Cu2O [Pn-3m] (-1.5% biaxial strain in the (001) plane) was studied in SCAN, where its electron band mass equals 0.93 mₑ. Experimentally, unstrained Cu2O (cuprite, Pn-3m) has an electron mass of 0.99 m_e (polaron mass, uncorrected).
Within DFT-HSE06, BaIn2Te4 [I422] is found to have a calculated band gap E_g of 1.52 eV.
NbSiSb [P4/nmm] was studied in DFT-r2SCAN, where its D_calc equals 7.35 g/cm3, its energy above the convex hull of competing phases equals -28 meV/atom, its cohesive energy per atom equals 5.01 eV/atom and its DOS at the Fermi level equals 0.16 per eV per atom.
Within optB88-vdW, chalcopyrite lithium gallium ditelluride (at 1 GPa) is found to have a calculated lowest direct bandgap of 1.782 eV. In the lab, LiGaTe2 (chalcopyrite, I-42d) at ambient pressure shows a band gap of 2.31 eV.
Within r2SCAN+rVV10, RbSb₄O₆Cl [P6/mmm] (remark: without LO-TO splitting) is found to have a highest-frequency Γ mode without LO–TO splitting of 752 cm⁻¹.
Pt₃BaKSb₃ [P-6] was studied in r2SCAN+rVV10, where its D_calc equals 7.36 g/cm3, its cohesive energy per atom equals 4.19 eV/atom and its DOS at the Fermi level equals 0.55 per eV per atom.
Within PET-OMat-S+D3(BJ) (machine-learned potential), a 2D sheet of Pb₃CaI₈ [P-3m1] (1 layer) is found to have a cleaving energy of 0.19 J/m2.
Within DFT-PBE, Sr₄Se₃O [Pm-3m] is found to have a formation energy from the elements of -2.02 eV/atom.